Calculated properties

With r²SCAN with spin–orbit coupling, we obtain for TiCsP₂S₈ (space group Cc, No. 9) a valence spin splitting of 0.00 meV and a conduction spin splitting of 3 meV.

With DFT-r2SCAN, we obtain for GaZnCa₂ (space group Fm3̄m, No. 225) an interband ε2 (3 eV) of 6.9 and an interband ε2 (5 eV) of 4.7.

Calculations on ordered CaIn₀.₂₅Ga₀.₇₅ (space group Pmm2, No. 25) with DFT-r2SCAN (remark: metallic, and in good metals electrons carry most of the heat) yield a bulk over shear modulus of 1.42, a longitudinal sound speed of 4.43 km/s, a transverse sound speed of 2.67 km/s, a mean sound speed of 2.96 km/s, a Debye temperature of 294 K and a minimum lattice thermal conductivity of 0.61 W/(m K).

With r²SCAN+rVV10, we obtain for TiSCl (space group Pmmn, No. 59) a barrier to sliding of 5.42 meV/Å² and a barrier to sliding, at the harder gap if there are two of 5.42 meV/Å².

With DFT-r2SCAN, we obtain for Pd₅Te₆ (space group C2/m, No. 12) a bulk modulus of 60 GPa.

With DFT-r2SCAN, we obtain for Sn₄ZnCu₃Sr₂ (space group P4̄m2, No. 115) a mean Bader basin volume (Sr) of 19.6 Å³, a mean Bader basin volume (Cu) of 18.7 Å³, a mean Bader basin volume (Zn) of 18.4 Å³ and a mean Bader basin volume (Sn) of 27.8 Å³.

Calculations on hole-type charge carriers in AlInO₃ (space group P6₃/mmc, No. 194) with r²SCAN with spin–orbit coupling yield a highest power factor over relaxation time (300 K) of 29 ×10¹⁰ W/(m K² s), a highest power factor over relaxation time (600 K) of 60 ×10¹⁰ W/(m K² s) and a highest power factor over relaxation time (900 K) of 75 ×10¹⁰ W/(m K² s).

With r²SCAN+rVV10 and r²SCAN, we obtain for BeZn₃Te₄ (space group P4̄3m, No. 215) a hole Frohlich coupling of 0.498, a hole polaron binding of 14 meV, a hole polaron mass of 0.60 m_e and a mean longitudinal polar phonon of 29 meV.

With DFT-HSE06, we obtain for theta-Al₂O₃ (remark: doubtful: the differences between the cells may be largely numerical noise or rounding) an electron effective mass of 0.38 m_e.

Calculations on the SrSnO₃/BaₓPb₁₋ₓSnO₃ (x = 0.5) heterojunction on a (001) PrScO₃ substrate with a dielectric-dependent hybrid with spin–orbit coupling (remark: this method failed a lab check: barrier for electrons) yield an electron barrier from the first layer into the second of -0.533 eV.

Calculations on SnBiCsBr₆ (space group P312, No. 149) with r²SCAN+rVV10 shifted to the HSE06 gap yield an onset of direct absorption at 1 per μm of 3.42 eV, a theoretical onset above band gap of 0.22 eV, an onset of direct absorption at 10 per μm of 4.33 eV, a direct absorption at 589 nm of 0.00 per μm and an efficiency of an ideal solar cell 0.5 μm thick by direct absorption of 1.6 %.

With DFT-HSE06, we obtain for Zr₂Ta₂CN (space group P3m1, No. 156) a volume of 14.9 Å³/atom.